When RbB4N4 (P-6m2) is calculated with r2SCAN+rVV10, for the best-conducting or the mean polarisation, the photon energy at which the interband ε2 reaches 1 for the best-conducting or the mean polarization is 5.26 eV and the energy of the lowest-lying plasmon mode for the most conducting or the mean polarization is 1.73 eV.